ilmenite-type zinc metastannate, (10-11)-oriented surface, slab thickness = 17.5 Å | vdW-DF-C09 | surface electron affinity 5.35 eV
Tutton salt K2Ni(SO4)2·6H2O | r2SCAN+U | nearest neighbours (H–O) 0.98 Å | nearest neighbours (S–O) 1.48 Å | nearest neighbours (Ni–O) 2.02 Å | nearest neighbours (K–O) 2.71 Å
Sr4BiNTe (space group I4mm) | HSE06 hybrid DFT | theoretical least direct gap 1.60 eV
Na2Mg2F7 (space group Fd-3m) | HSE06 hybrid DFT | theoretical gap of one spin 9.51 eV
CrMnAl2 (space group P4/mmm) | DFT-LDA | density of states within about 0.2 eV of the Fermi level 0.970 states/eV per atom | mean Fermi velocity 2.715 10⁵ m/s | spin polarisation near the Fermi level 7.99 % | largest spin moment on one atom 2.045 μB
AgSi2BO6 (space group C2/c) | r2SCAN meta-GGA | electron Frohlich coupling 2.53 | electron polaron binding 172 meV | electron polaron mass 1.0 m_e | hole Frohlich coupling 6.38 | mean longitudinal polar phonon 66 meV
Cu3PSe4 (space group I-42m), interstitial Se, in the growth that favours it most | r2SCAN with HSE06 band edges (remark: further charges may be stable) | formation energy with Fermi level in mid gap 2.52 eV
Sr2GeSe2S2 (space group Ama2) | r2SCAN+rVV10 | formation energy -1.60 eV/atom
C15H13N5O (space group P-1) | r2SCAN+rVV10 | mean Bader charge (C) 0.27 e | mean Bader charge (O) -1.22 e | mean Bader charge (N) -0.91 e
ε-tantalum nitride (space group P-62m) | DFT (PBEsol) | phonon-limited resistivity at 300 K 10.9 μΩ cm; vs experiment: resistivity 128 μΩ cm (ε)
CaNiAl9 (space group P6_3/mmc) | r2SCAN meta-GGA | highest mode slope 5.6 cm-1/GPa | highest mode Gruneisen parameter 1.23 | least Gruneisen parameter of modes from 50 cm-1 0.73 | bulk modulus 79 GPa
C5H8O3S (space group P-1) | r2SCAN meta-GGA | r2SCAN gap without the coupling 4.11 eV
Ca4GeN4 (space group P-1) | r2SCAN meta-GGA | electrons per atom (filled shells, Ge 4s) 1.0 | band centre from the valence band top (filled shells, Ge 4s) -9.75 eV | electrons per atom (filled shells, Ge 4p) 1.3 | band centre from the valence band top (filled shells, Ge 4p) -3.06 eV | electrons per atom (filled shells, N 2p) 4.7 | band centre from the valence band top (filled shells, N 2p) -1.38 eV
Sr3Sc2(SeO3)6 (space group R-3c) | HSE06 hybrid DFT | theoretical band gap 5.50 eV
SrPd4Al6 (space group P-6m2) | r2SCAN meta-GGA | field gradient Vzz (Sr) -3.79 ×10²¹ V/m² | field gradient's asymmetry (Sr) 0.00 | quadrupole coupling size (Sr) 27.9 MHz | highest NQR line (Sr) 4.65 MHz
Ir2CuGe (space group Fm-3m) | r2SCAN meta-GGA | states at Fermi level with spin-orbit coupling 0.34 per eV per atom
Ta2Pd (space group Fmmm) | r2SCAN meta-GGA | field gradient Vzz (Ta) 5.88 ×10²¹ V/m² | field gradient's asymmetry (Ta) 0.14 | quadrupole coupling size (Ta) 451 MHz | highest NQR line (Ta) 96.4 MHz | field gradient Vzz (Pd) 2.63 ×10²¹ V/m² | field gradient's asymmetry (Pd) 0.36
ordered In0.75Al0.25P (space group P-43m) | r2SCAN meta-GGA | band gap's slope at 300 K -0.41 meV/K | band gap's zero point shift -92 meV | band gap's shift at 300 K -169 meV | band gap's change from 0 to 300 K -77 meV | mean electronic permittivity 8.90
HfRh6Si4 (space group P-6m2) | r2SCAN meta-GGA | shear modulus 95.2 GPa | Young's modulus 252 GPa | Poisson ratio 0.32 | density 9.79 g/cm³ | hydrostatic bulk modulus 238 GPa | universal anisotropy index 0.25
PbSb2O6-type strontium metaantimonate | r2SCAN meta-GGA | bulk modulus 102 GPa
scandium monotelluride (space group P4/nmm) | r2SCAN+rVV10 | net magnetic moment 0.00 μB/atom
MgSnO3 (space group R3c), O vacancy | r2SCAN with HSE06 band edges (remark: further charges may be stable) | emission width at 300 K (hole capture at charge +1) 0.62 eV
ZnGeAsP (space group I2_12_12_1), (011)-oriented surface, outermost layer half a layer of As, subsurface Zn | r2SCAN meta-GGA | surface energy 0.91 J/m2
La3YO6 (space group R-3), La_i diffusion, ion charge: 3, path: the easiest | HSE06 on a learned potential's paths | migration barrier 1.36 eV
P-3m1 Pr2O3(0001) on R-3m GeSb2Te4(0001) | r2SCAN+rVV10 | work of separation 0.29 J/m² | shortest distance across 3.23 Å | interface dipole -0.01 eV
CuCo5Se8 (space group F-43m) | r2SCAN meta-GGA | states at the Fermi level per eV per atom of its element (Cu 3d) 0.17 | states at the Fermi level per eV per atom of its element (Co 3d) 0.26 | states at the Fermi level per eV per atom of its element (Se 4p) 0.25
Sc3In5 (space group Cmmm) | r2SCAN meta-GGA | net magnetic moment 0.00 μB/atom
RaCd2P2 (space group I4/mmm), (101) surface, 12.2 Å film | HSE06 hybrid DFT | surface ionization energy 4.76 eV
cubic NdS(100)/orthorhombic Sr2Ta2O7(010) contact | r2SCAN+rVV10 with HSE06 band edges (remark: this method failed a lab check: a barrier's change between two metals on one substrate; 4f levels left out) | electron barrier -0.08 eV | hole barrier 4.44 eV
Fr2NaBiBr6 (space group Fm-3m) | r2SCAN+rVV10 | mean Bader basin volume (Fr) 45.6 Å³ | mean Bader basin volume (Na) 9.0 Å³ | mean Bader basin volume (Bi) 21.0 Å³ | mean Bader basin volume (Br) 41.0 Å³
La3InTe6 (space group P-1) | r2SCAN+rVV10 | bulk modulus 42 GPa
CoCu2Al7 (space group P4/mnc) | r2SCAN meta-GGA | shear modulus 73.6 GPa | Young's modulus 184 GPa | Poisson ratio 0.25 | density 4.36 g/cm³ | hydrostatic bulk modulus 124 GPa | universal anisotropy index 0.09